Simulation summary

r2SCAN+rVV10 gives C14H18N2O (space group P-1) an electric field gradient V_zz at O of -13.9 ×10²¹ V/m², a quadrupole asymmetry parameter for oxygen of 0.35, a size of the O NMR quadrupolar coupling C_Q of 8.61 MHz and a highest zero-field quadrupole resonance frequency of the O nuclei of 2.52 MHz.

r2SCAN gives TiVCAs (space group P-3m1) an electric field gradient V_zz at Ti of 0.79 ×10²¹ V/m², a quadrupole asymmetry parameter for titanium of 0.00, a size of the Ti NMR quadrupolar coupling C_Q of 4.72 MHz, a highest zero-field quadrupole resonance frequency of the Ti nuclei of 1.01 MHz, an electric field gradient V_zz at V of 0.25 ×10²¹ V/m² and a quadrupole asymmetry parameter for vanadium of 0.00.